First-principles data

Formula & Symmetry & Case & Theory & Remark & Result & lab value \\
\hline
SrAuIn4 & Cmcm & - & DFT-r2SCAN & - & hull distance 12 meV atom⁻¹; cohesive energy (E$_{coh}$) 2.94 eV/atom; DOS at the Fermi level 0.27 per eV per atom; unrenormalized Sommerfeld coefficient γ$_0$ 3.84 mJ/(mol K²); ρ 8.03 g/cm^3; formation energy E$_f$ calculated with spin–orbit coupling (SOC) -0.479 eV/atom & - \\
MoFeP & Pnma & - & DFT-r2SCAN & - & hull distance 16 meV atom⁻¹; cohesive energy (E$_{coh}$) 5.02 eV/atom; DOS at the Fermi level 0.37 per eV per atom; unrenormalized Sommerfeld coefficient γ$_0$ 2.61 mJ/(mol K²); ρ 8.48 g/cm^3 & - \\
Mo2Ni9Zn & P4/mmm & - & DFT-r2SCAN & - & hull distance 68 meV atom⁻¹; cohesive energy (E$_{coh}$) 4.57 eV/atom; DOS at the Fermi level 0.96 per eV per atom; unrenormalized Sommerfeld coefficient γ$_0$ 27.1 mJ/(mol K²); ρ 9.53 g/cm^3 & - \\
EuClF & P4/nmm & - & DFT-r2SCAN & - & isochoric heat capacity C$_V$ at T = 50 K 21.9 J/(mol K); isochoric heat capacity C$_V$ at T = 100 K 46.5 J/(mol K); isochoric heat capacity C$_V$ at T = 200 K 64.8 J/(mol K); isochoric heat capacity C$_V$ at T = 298 K 69.9 J/(mol K); isochoric heat capacity C$_V$ at T = 600 K 73.5 J/(mol K); isochoric heat capacity C$_V$ at T = 1000 K 74.4 J/(mol K) & - \\
Ba5AuZn4 & P4/mmm & - & DFT-r2SCAN & - & hull distance 38 meV atom⁻¹; cohesive energy (E$_{coh}$) 2.23 eV/atom; DOS at the Fermi level 0.87 per eV per atom; unrenormalized Sommerfeld coefficient γ$_0$ 20.5 mJ/(mol K²); ρ 5.67 g/cm^3; formation energy E$_f$ calculated with spin–orbit coupling (SOC) -0.274 eV/atom & - \\
ScNi$_2$Sb(10$\bar{1}$0) surface & P6$_3$/mmc & 3.6 Å thin film & PBEsol+DMFT & - & electronic specific heat coefficient 5.536 mJ/(mol K²) & - \\
AgAuZn$_5$ & Imma & - & DFT-r2SCAN & - & hull distance 37 meV atom⁻¹; cohesive energy (E$_{coh}$) 2.04 eV/atom; DOS at the Fermi level 0.23 per eV per atom; unrenormalized Sommerfeld coefficient γ$_0$ 3.71 mJ/(mol K²); ρ 9.38 g/cm^3; formation energy E$_f$ calculated with spin–orbit coupling (SOC) -0.095 eV/atom & - \\
ScMo$_2$Fe$_9$ & R$\bar{3}$m & - & DFT-r2SCAN & - & hull distance 127 meV atom⁻¹; cohesive energy (E$_{coh}$) 4.69 eV/atom; DOS at the Fermi level 0.63 per eV per atom; unrenormalized Sommerfeld coefficient γ$_0$ 17.8 mJ/(mol K²); ρ 7.73 g/cm^3 & - \\
Sr$_3$FeTc$_2$O$_9$ & P$\bar{3}$m1 & - & r2SCAN+U & - & hull distance 0.0 meV atom⁻¹; DOS at the Fermi level 0.26 per eV per atom; unrenormalized Sommerfeld coefficient γ$_0$ 9.0 mJ/(mol K²); ρ 5.96 g/cm^3 & - \\
UGeSe & I4/mmm & - & DFT-r2SCAN & - & hull distance 9 meV atom⁻¹; cohesive energy (E$_{coh}$) 5.03 eV/atom; DOS at the Fermi level 0.87 per eV per atom; unrenormalized Sommerfeld coefficient γ$_0$ 6.15 mJ/(mol K²); ρ 9.54 g/cm^3; formation energy E$_f$ calculated with spin–orbit coupling (SOC) -1.076 eV/atom & UGeSe (phase not stated): density 9.86 g/cm³ (tetragonal, calculated from lattice parameters) \\
ordered Sn$_{0.125}$Si$_{0.875}$ & R3 & - & DFT-r2SCAN & - & lowest zone-center optical phonon frequency (negative if imaginary) 109.5 cm^-1; isobaric heat capacity at 300 K 21.03 J/(mol K); absolute entropy at 298.15 K 23.29 J/(mol K) & - \\
promethium(III) oxide (Pm2O3) & P$\bar{3}$m1 & - & DFT-r2SCAN & - & isochoric heat capacity C$_V$ at T = 50 K 21.5 J/(mol K); isochoric heat capacity C$_V$ at T = 100 K 50.5 J/(mol K); isochoric heat capacity C$_V$ at T = 200 K 87.0 J/(mol K); isochoric heat capacity C$_V$ at T = 298 K 104.0 J/(mol K); isochoric heat capacity C$_V$ at T = 600 K 118.5 J/(mol K); isochoric heat capacity C$_V$ at T = 1000 K 122.5 J/(mol K) & - \\
Pt$_5$Ni(010) surface & Cmmm & 5.8 Å thin film & PBEsol+DMFT & - & electronic specific heat coefficient 33.696 mJ/(mol K²) & - \\
V$_4$W$_3$Ru$_2$ & P$\bar{3}$m1 & - & DFT-r2SCAN & - & hull distance 59 meV atom⁻¹; cohesive energy (E$_{coh}$) 6.32 eV/atom; DOS at the Fermi level 0.59 per eV per atom; unrenormalized Sommerfeld coefficient γ$_0$ 12.60 mJ/(mol K²); ρ 12.51 g/cm^3; formation energy E$_f$ calculated with spin–orbit coupling (SOC) -0.181 eV/atom & - \\
KSbO$_2$ & C2/c & - & DFT-PBEsol & - & lowest zone-center optical phonon frequency (negative if imaginary) 61.49 cm^-1; orientation-averaged linear thermal expansion coefficient α$_L$(300 K) 33.00 ppm/K; Grüneisen γ(300 K) 1.138; isobaric heat capacity at 300 K 87.72 J/(mol K); absolute entropy at 298.15 K 114.64 J/(mol K) & - \\
CsRbIn$_2$Pb$_2$ & P4mm & - & DFT-r2SCAN & - & hull distance 8 meV atom⁻¹; cohesive energy (E$_{coh}$) 2.29 eV/atom; DOS at the Fermi level 0.23 per eV per atom; unrenormalized Sommerfeld coefficient γ$_0$ 3.18 mJ/(mol K²); ρ 6.10 g/cm^3; formation energy E$_f$ calculated with spin–orbit coupling (SOC) -0.336 eV/atom & - \\
Nb$_6$CuAsP & P$\bar{6}$ & - & PBEsol+DMFT & - & electronic specific heat coefficient 21.852 mJ/(mol K²) & - \\
SrCu$_3$Rh$_4$O$_{12}$ & Im$\bar{3}$ & - & DFT-r2SCAN & - & hull distance 2 meV atom⁻¹; cohesive energy (E$_{coh}$) 4.60 eV/atom; DOS at the Fermi level 0.51 per eV per atom; unrenormalized Sommerfeld coefficient γ$_0$ 24.0 mJ/(mol K²); ρ 7.18 g/cm^3 & - \\
Ti5NbC2As2 & Amm2 & - & PBEsol+DMFT & - & electronic specific heat coefficient 11.26 mJ/(mol K²) & - \\
HgCd$_3$Se$_2$Te$_2$ & Cmm2 & - & DFT-r2SCAN & - & lowest zone-center optical phonon frequency (negative if imaginary) 17.32 cm^-1; orientation-averaged linear thermal expansion coefficient α$_L$(300 K) 4.185 ppm/K; Grüneisen γ(300 K) 0.451; isobaric heat capacity at 300 K 194.64 J/(mol K); absolute entropy at 298.15 K 380.72 J/(mol K) & - \\
Na$_3$Mg$_6$ScP$_6$O$_{24}$ & R$\bar{3}$c & element: Mg & a learned potential, harmonic, on a structure that the potential relaxed and DFT didn't & - & upper-to-lower edge frequency ratio of the lowest phonon band gap (machine-learning potential, 1 if no gap) 1.01; MLIP zero-point energy E$_{ZPE}$ 90.1 meV atom⁻¹; vibrational contribution to the entropy at T = 298 K (ML potential) 612 J/(mol K); average vibrational frequency of Mg from a machine-learning potential 280 cm^-1; rms displacement of Mg along one axis at 298 K from a machine-learned potential 0.167 Å & - \\
a-AlHfON (28.9 at.% Al, 12.4 at.% Hf, 39.9 at.% O and 18.8 at.% N) & - & - & r2SCAN+rVV10 & a learned potential made the glass & S$_{vib}$(300 K) 1.84 k_B per atom; ZPVE 84.0 meV atom⁻¹ & - \\
Pd$_3$Ga$_7$ co-doped with Pt (2 of 6 Pd sites) and Pb (4 of 14 Ga sites) & - & - & DFT-r2SCAN & it fails the test of stability & excess volume relative to the pure elements -5.87 %; heat of formation (ΔH$_{form}$) -0.337 eV/atom; signed distance to the convex hull of competing phases (negative if stable) 0.12 eV/atom & - \\
Zr–W–Si metallic glass (67 at.% Zr, 21 at.% W and 12 at.% Si) & - & - & DFT-r2SCAN & a learned potential made the glass & DOS at the Fermi level 0.92 per eV per atom; bare Sommerfeld coefficient 2.6 ×10⁻⁴ k_B/K per atom & - \\